r2SCAN+rVV10 run on W₂C (111)/FeNi₃ (100) finished: work of separation (WoS) = 4.54 J m⁻², shortest interfacial contact distance = 2.19 Å, contact potential difference = -0.399 eV
r2SCAN+rVV10 run on Sr₂Sn (100)/Ta₃N₅ (110) finished: work of separation (WoS) = 1.23 J m⁻², shortest interfacial contact distance = 2.55 Å, interface dipole = -1.79 eV
r2SCAN+rVV10 run on Im-3m Na(100) on I4/mcm Ta2B(211) finished: work of separation (WoS) = 1.31 J m⁻², shortest interfacial contact distance = 2.46 Å, contact potential difference = -1.91 eV
r2SCAN+rVV10 run on Ag (111) on top of TaN-terminated ε-TaN-structured TaN (0001) finished: interfacial cleavage energy = 1.51 J m⁻², W_adh (upper limit 2 × metal surface energy) = 1.51 J m⁻², angle of contact = 77 deg, equilibrium interfacial distance d0 = 2.38 Å
r2SCAN+rVV10 run on SnO₂ (110)/AlGaN₂ (010) [wurtzite (10-10)] finished: work of separation (WoS) = 1.35 J m⁻², shortest interfacial contact distance = 1.84 Å, interface dipole = 1.02 eV
r2SCAN+rVV10 run on I41/amd Sn(101) on F-43m BP(110) (remark: this method failed a lab check: work of separation) finished: work of separation (WoS) = 1.42 J m⁻²
r2SCAN+rVV10 run on Fd-3m MgAl2O4(110) on P-4m2 AlInP2(112) [zincblende (110)] finished: work of separation (WoS) = 1.44 J m⁻², shortest interfacial contact distance = 1.80 Å, interface dipole = -1.14 eV
r2SCAN+rVV10 run on ZnIn₂Te₄ (100)/MgF₂ (110) finished: work of separation (WoS) = 0.134 J m⁻², shortest interfacial contact distance = 2.91 Å, interface dipole = -0.137 eV
r2SCAN+rVV10 run on Sb (0001) on top of corundum-structured Ga₂O₃ (011̄2) (remark: this method failed a lab check: a work of adhesion's change between two substrates) finished: interfacial cleavage energy = 0.51 J m⁻², W_adh (upper limit 2 × metal surface energy) = 0.51 J m⁻², angle of contact = 46 deg
r2SCAN+rVV10 run on W (110) on top of N-terminated tungsten carbide-structured TaN (0001) finished: interfacial cleavage energy = 5.77 J m⁻², W_adh (upper limit 2 × metal surface energy) = 5.77 J m⁻², angle of contact = 61.7 deg, equilibrium interfacial distance d0 = 1.52 Å
r2SCAN+rVV10 run on Fm-3m TbAs(100) on P4/mmm SrNb4O6(001), fit 2 finished: work of separation (WoS) = 1.01 J m⁻², shortest interfacial contact distance = 2.56 Å, contact potential difference = 1.04 eV
r2SCAN+rVV10 run on KCl (100)/AlAs (110) finished: work of separation (WoS) = 0.279 J m⁻², shortest interfacial contact distance = 2.29 Å, interface dipole = -1.82 eV
r2SCAN+rVV10 run on Ti₂GaN (0001)/Cu₂O (111) (remark: this method failed a lab check: work of separation) finished: work of separation (WoS) = 5.43 J m⁻²
r2SCAN+rVV10 run on Fd-3m Bi2Ru2O7(111) on P6422 TaSi2(0001) finished: work of separation (WoS) = 2.97 J m⁻², shortest interfacial contact distance = 1.69 Å, contact potential difference = 1.03 eV
r2SCAN+rVV10 run on GaAs (110)/In₆S₇ (100) finished: work of separation (WoS) = 0.827 J m⁻², shortest interfacial contact distance = 2.28 Å, interface dipole = -0.351 eV
r2SCAN+rVV10 run on InBi (102)/Ba₂MgWO₆ (111) (remark: this method failed a lab check: work of separation) finished: work of separation (WoS) = 0.62 J m⁻²
r2SCAN+rVV10 run on monoclinic Al₂O₃ (100)/AlP (110) finished: work of separation (WoS) = 0.457 J m⁻², shortest interfacial contact distance = 1.91 Å, interface dipole = -1.02 eV
r2SCAN+rVV10 run on Cr₂AlC (0001)/Ba₄Sb₂O (101) (remark: this method failed a lab check: work of separation) finished: work of separation (WoS) = 1.61 J m⁻²
r2SCAN+rVV10 run on Zr₃GeO₈ (001)/Gd₂Ti₂O₇ (100) finished: work of separation (WoS) = 1.91 J m⁻², shortest interfacial contact distance = 2.01 Å, interface dipole = 0.49 eV
r2SCAN+rVV10 run on LaTe (100)/tetragonal YSi₂ (001) finished: work of separation (WoS) = 1.31 J m⁻², shortest interfacial contact distance = 2.89 Å, contact potential difference = -1.38 eV
r2SCAN+rVV10 run on Sb₂S₃ (100)/NaCl (100) finished: work of separation (WoS) = 0.210 J m⁻², shortest interfacial contact distance = 2.88 Å, interface dipole = 0.170 eV
r2SCAN+rVV10 run on ScSe (100)/GeSe (100) (remark: this method failed a lab check: work of separation) finished: work of separation (WoS) = 0.50 J m⁻²
r2SCAN+rVV10 run on I4/mcm Ta5Si3(101) on Fm-3m Pd(111) finished: work of separation (WoS) = 4.79 J m⁻², shortest interfacial contact distance = 2.39 Å, contact potential difference = -1.18 eV
r2SCAN+rVV10 run on I4/mcm W2B(211) on I4/mmm WSi2(101) finished: work of separation (WoS) = 4.31 J m⁻², shortest interfacial contact distance = 2.04 Å, contact potential difference = -0.34 eV